Compound & Symmetry & Theory & Remark & Result \\
\hline
NiPdSi2 & P4mm, #99 & SevenNet-l3i5 (machine-learned potential) & doubtful: it relaxed to a cell whose proportions differ from the given one's by over 8% & unit cell volume 51.46 Å³; number of atoms in the cell 4 \\
C16H13N3S & P-1 & r²SCAN+rVV10 & - & volume of the conventional unit cell (Z = 2) 650.1 Å³ \\
BrF5RbRu & P2_1/m, #11 & r2SCAN meta-GGA & - & conventional cell volume 315.5 Å³; number of formula units Z 2 \\
O15Ra3Ta4Ti & Pc, #7 & r2SCAN meta-GGA & - & volume of the conventional unit cell (46 atoms) 646.8 Å³ \\